Computed values

HSE predicts that HgMnBr3 (C2/m) has a max abs(m) in Mn atomic spheres of 4.52 μ_B.
HSE gives monoclinic BaYNiTe₃ (C2/m, monoclinic) a max abs(m) in Ni atomic spheres of 0.95 μ_B.
HSE predicts that trigonal ScInVCl₆ (P3̄1c, trigonal) has a max abs(m) in V atomic spheres of 2.49 μ_B.
HSE predicts that orthorhombic CuNi₂Se₄ (Cmmm, orthorhombic) has a max abs(m) in Ni atomic spheres of 0.85 μ_B.